Simulation summary

Cu₃O₆V (space group P1̄) by r2SCAN => unit cell volume 223.2 Å³, number of formula units Z 2
HHoS (space group P6̄m2) by BEEF-vdW => unit cell volume 46.34 Å³, number of formula units Z 1
strontium metatantalate (space group C2/m) by r²SCAN+D3(BJ)-ATM => unit cell volume 262.4 Å³, number of atoms in the cell 18, volume per atom 14.58 Å³
CSi₃ (space group C2) by GFN1-xTB (tight binding) => unit cell volume (Z = 4) 258.9 Å³, volume per atom 16.18 Å³
Cs2TeI6 (space group Fm-3m) by PBEsol => unit cell volume (Z = 4) 1564 Å³, volume per atom 43.46 Å³
F₆HgSn (space group R3̄) by LDA => unit cell volume (hexagonal axes) 332.5 Å³, number of atoms in the cell 24
TiAl3-type Pt₃V by r2SCAN => unit cell volume (8 atoms) 117.9 Å³
Hg₂STe₃Zn₂ (space group Cm) by PBEsol => unit cell volume 459.8 Å³, number of formula units Z 2, volume per atom 28.74 Å³
C₂MoTa (space group P3̄m1) by SevenNet-l3i5 (machine-learned potential) => unit cell volume (4 atoms) 45.41 Å³, volume per atom 11.35 Å³
Mo2Ti3Mn (space group R-3m) by AM05 => unit cell volume (hexagonal axes, Z = 3) 265.0 Å³
AgGaSSe (space group Cc) by r²SCANh => unit cell volume 368.8 Å³, number of formula units Z 4
AsF₇Rb₃ (space group P4/mbm) by r2SCAN => unit cell volume (22 atoms) 392.0 Å³
Ca₂GaSn (space group P4/mmm) by r2SCAN => unit cell volume (4 atoms) 106.2 Å³
Rh₂Se₆Sr (space group P3̄1m) by r²SCAN-L => unit cell volume (Z = 1) 215.5 Å³
Al₄RhSr (space group Pmma) by r²SCAN+rVV10 => unit cell volume (Z = 2) 235.0 Å³
CdCu₂Pb (space group Fm3̄m) by LDA => unit cell volume (Z = 4) 268.4 Å³